DFT results

compound	symmetry	case	theory	result
K2Sc2NpO6	C2/m	-	HSE	calculated least direct gap 3.57 eV
Lu2O4	C2/m, #12	-	r²SCAN	rms displacement at 298 K (Lu, a) 0.059 Å; rms displacement at 298 K (Lu, b) 0.059 Å; rms displacement at 298 K (Lu, c) 0.059 Å; rms displacement at 298 K (O, a) 0.067 Å; rms displacement at 298 K (O, b) 0.075 Å; rms displacement at 298 K (O, c) 0.072 Å
Hf2B	C2/m, #12	-	r²SCAN	formation energy -0.5 eV/atom
ordered Ba3Sb1.5P0.5	P2_1/c, #14	-	r²SCAN+rVV10	elastic constant (C46) -0.6 GPa
AlPt4Sc2La	R-3m, #166	-	r²SCAN	colour CIELAB (L*) 84; colour CIELAB (a*) -5; colour CIELAB (b*) 20; colour CIELAB (C*) 20
In8RhCa2	P4/mmm, #123	-	r²SCAN	field gradient Vzz (Ca) 0.15 ×10²¹ V/m²; field gradient's asymmetry (Ca) 0.00; quadrupole coupling size (Ca) 0.151 MHz; highest NQR line (Ca) 0.032 MHz; field gradient Vzz (Rh) -0.70 ×10²¹ V/m²; field gradient's asymmetry (Rh) 0.00
orthorhombic Mo3Sc2O12	-	-	r²SCAN	shear modulus 24 GPa; Young's modulus 57 GPa
TcNa2Br6	P2_1/c, #14	-	r²SCAN+rVV10	formation energy -1.1 eV/atom
Zn2Ni9Ti	P4/mmm, #123	-	r²SCAN	shear modulus 90.9 GPa; Young's modulus 237 GPa; Poisson ratio 0.30; density 8.78 g/cm³; hydrostatic bulk modulus 200 GPa; universal anisotropy index 1.2
In5CdLa2	I4/mmm, #139	-	r²SCAN	states at the Fermi level per eV per atom of its element (La 5d) 0.77; states at the Fermi level per eV per atom of its element (La 4f) 0.12; states at the Fermi level per eV per atom of its element (Cd 4d) 0.010; states at the Fermi level per eV per atom of its element (In 5s) 0.079; states at the Fermi level per eV per atom of its element (In 5p) 0.31
N2H8ReBr6	Fm-3m, #225	-	r²SCAN+rVV10	mean field temperature 41 K; Curie Weiss temperature -123 K; magnon bandwidth 14 meV; fastest magnon speed 11 km/s
CsScP2Se3S4	C2	-	r²SCAN+rVV10	quadrupole coupling size (Sc) 4.18 MHz; highest NQR line (Sc) 0.844 MHz; field gradient Vzz (P) 2.54 ×10²¹ V/m²; field gradient's asymmetry (P) 0.27
ordered Sn0.25Ge0.75	R-3m, #166	+2% uniaxial strain along [11-20]	r²SCAN	density of states within about 0.2 eV of the Fermi level 0.037 states/eV per atom; energy relative to the unstrained cell 3.240 meV/atom; uniaxial stress, positive in tension 1.986 GPa
Bi2LaCs3S6	C2/m, #12	-	r²SCAN shifted to the HSE06 gap + SOC	calculated onset above band gap 0.23 eV; onset of direct absorption at 10 per μm 2.67 eV; direct absorption at 589 nm 0.00 per μm; efficiency of an ideal solar cell 0.5 μm thick by direct absorption 12.5 %
Sr2P2Se6	P2_1/c, #14	conduction electrons	r²SCAN + SOC	Seebeck coefficient at 600 K (doping 1e+18 per cm³) -707 μV/K; Seebeck coefficient at 600 K (doping 1e+19 per cm³) -509 μV/K; Seebeck coefficient at 600 K (doping 1e+20 per cm³) -312 μV/K; Seebeck coefficient at 600 K (doping 1e+21 per cm³) -129 μV/K
Sc2PN	P4/mmm, #123	-	optB88-vdW	lowest optical phonon at the zone centre (negative if imaginary) -169.3 cm⁻¹